{"compound": "Mn3P4", "space_group": "C2/m", "method": "DFT-r2SCAN", "crystal density [g/cm³]": 5.03, "E_compound − E_competing phases [meV per atom]": 67, "cohesive energy (E_coh) [eV per atom]": 3.76, "DOS at EF [per eV per atom]": 0.31}